DFT-PBEsol predicts that HgLi2GeO4 (I-42m, No. 121) has a largest e$_{33}$ over all crystal orientations of 0.90 C/m2, a largest d$_{33}$ over all crystal orientations of 9.0 pC/N, a maximum longitudinal piezoelectric voltage coefficient of 78.0 mV m/N, a max. piezoelectric shear coefficient d$_{shear}$ of 16.2 pC/N, a d$_h$ of 0.0 pC/N and a max. k_t² of 4.9 %.

DFT-PBEsol predicts that orthorhombic KSCN (Ima2, No. 46) has a largest e$_{33}$ over all crystal orientations of 0.30 C/m2, a d$_h$ of 7.6 pC/N, a lowest principal piezoelectric d coefficient (E ∥ polar axis) of -4.5 pC/N and a max. clamped-film piezoelectric constant e31,f of 0.40 C/m2.